## ZnCu2SiO4 (P-3m1)
SevenNet-0 (machine-learned potential) results
cell volume (Z = 1): 87.30 Å³

## SrMn3V4O12 (Im-3)
MACE-MPA-0 (machine-learned potential) results
cell volume: 435.1 Å³
number of formula units Z: 2

## Bi4Au3AgO8 (Imm2)
MACE-MPA-0 (machine-learned potential) results
volume of the unit cell (32 atoms): 594.0 Å³

## AgCu3 (P4/nmm)
EAM (force field) results
unit cell volume (8 atoms): 105.3 Å³
volume per atom: 13.16 Å³